At the DFT-r2SCAN level, Ti4C3As in P63/mmc shows a mean Bader charge on titanium atoms of 1.70 e, a mean Bader charge on carbon atoms of -1.89 e and a mean Bader charge on arsenic atoms of -1.12 e.
According to DFT-r2SCAN, Mn3FeIr2 in Imma has a total magnetic moment per atom of 0.00 Bohr magnetons per atom.
According to DFT-HSE06, the point defect H$_\text{i}$ in Sb$_2$S$_3$ (antimony sulfide) in P-1 has an E(+/−) - E$_{VBM}$ of 1.59 eV and an E$_{CBM}$ - E(+/−) of 0.85 eV.
At the DFT-r2SCAN level, MgIn$_2$HfO$_6$ in R3 shows an O 2p electron count per atom (filled states) of 5.0 and a VBM-referenced center of mass of the occupied O 2p partial DOS of -1.74 eV.